Computed values

Stillinger-Weber (force field) run on Hg₃ZnSeS₂Te (Cm, monoclinic) finished: cell volume V = 423.9 Å³, number of atoms in the cell = 16
CHGNet 0.3.0 (machine-learned potential) run on Li4MnFe3As4O16 (Pm) (remark: not the ground state) finished: unit cell volume = 330.5 Å³, number of formula units Z = 1
r²SCAN run on BaZrF6 (R-3) finished: unit-cell volume (hexagonal axes, Z = 3) = 357.1 Å³
r²SCAN run on hemimorphite (Zn₄Si₂O₇(OH)₂·H₂O) finished: cell volume V = 459.6 Å³, number of atoms in the cell = 40
PW91 run on Mg₃S₂Se (P3m1, trigonal) finished: cell volume V = 145.4 Å³, number of formula units Z = 1
r2SCAN+U run on TlNpVCl₆ (P3̄1c, trigonal) finished: unit cell volume (18 atoms) = 566.8 Å³
r²SCAN run on La2AgAu3Si4 (P-4m2) finished: volume of the unit cell (10 atoms) = 197.9 Å³
r2SCAN+rVV10 run on ZrGe₂N₄ (R3̄m, rhombohedral) finished: volume of the conventional unit cell (hexagonal axes, Z = 3) = 251.4 Å³, volume per atom = 11.97 Å³
r²SCAN run on Ag₂InBO₄ (I4̄, tetragonal) finished: cell volume V = 198.9 Å³, number of atoms in the cell = 16
r²SCAN run on EuY₃In₄ (I4/mmm, tetragonal) finished: unit cell volume = 436.5 Å³, number of atoms in the cell = 16
r²SCAN run on LiCa₂AgP₂ (P6̄m2, hexagonal) finished: unit-cell volume (Z = 1) = 121.4 Å³
LDA run on Ti2SiN (R-3m) finished: unit cell volume (hexagonal axes) = 144.0 Å³, number of formula units Z = 3, volume per atom = 12.00 Å³
r²SCAN run on Nb₂MnSi₂ (P4/mbm, tetragonal) finished: unit cell volume = 149.9 Å³, number of formula units Z = 2
SevenNet-l3i5 (machine-learned potential) run on Li₃TeS₃F (R3m, rhombohedral) finished: conventional cell volume (hexagonal axes) = 522.9 Å³, number of atoms in the cell = 24
r²SCAN run on Mn₄C (Pm3̄m, cubic) finished: volume of the unit cell = 63.90 Å³, number of atoms in the cell = 5
PBEsol run on Hf₂Ir₂CoNiGa₂ (P4̄m2, tetragonal) finished: unit cell volume = 116.5 Å³, number of formula units Z = 1